Sc4AgAl3 in Pmmm
functional: OFR2
mean density of states in a window of roughly ±0.4 eV centred on E_F: 0.665 states/eV per atom

LaCo4B in P6/mmm, without spin polarization
functional: DFT-r2SCAN
mean density of states in a window of roughly ±0.4 eV centred on E_F: 1.341 states/eV per atom

SrCaY2Au4Zn4 in C2/m, biaxially strained by +2.4% in the (001) plane
functional: vdW-DF-cx
remark: doubtful: the average over energy may be far from the value at the Fermi level itself, and can even change the other way
mean density of states in a window of roughly ±0.4 eV centred on E_F: 0.613 states/eV per atom

Lu2Ir5B4 in Fmmm
functional: DFT-r2SCAN
mean density of states in a window of roughly ±0.4 eV centred on E_F: 0.245 states/eV per atom